RaSr2PbTe4 [Cmmm, No. 65], temperature: 600, doping: 21 by a constant relaxation time in r²SCAN with spin-orbit coupling -> S (n-type, 10²¹ cm⁻³, 600 K, constant τ) -78 uV/K, Seebeck coefficient at 600 K and a hole concentration of 10²¹ cm⁻³ in the constant relaxation time approximation 156 uV/K